Crystal & Space group & Functional & Result \\
\hline
La-Fe compound La$_{2}$Fe$_{7}$ & R$\bar{3}$m & DFT-r2SCAN & magnetization M 1.82 μB/atom \\
RbCrIO$_{6}$ & C2 & DFT-HSE06 & calculated direct gap E$_{g}$^dir 2.97 eV; calculated SOC-corrected band gap 2.95 eV \\
BaGe$_{6}$N$_{8}$ & Imm2 & DFT-r2SCAN & isochoric specific heat capacity (298 K) 0.382 kJ/(kg K) \\
Ta3Fe & Pm-3n & DFT-r2SCAN & optical absorption per unit volume of a small spherical particle in water between 400 and 700 nm 11 μm²/μm³; optical absorption per unit volume of a small spherical particle in water between 700 and 1350 nm 2.6 μm²/μm³ \\